Formula & Symmetry & Method & Zero-frequency electronic refractive index & High-frequency relative permittivity & Refractive index at 589 nm & Optical anisotropy Δn in the long-wavelength limit & Birefringence at 589 nm & Abbe no. \\
\hline
Li2MgGeSe4 & Pmn2_1 & r2SCAN shifted to the HSE06 gap & 2.22 & 4.92 & 2.34 & 0.017 & 0.016 & 12 \\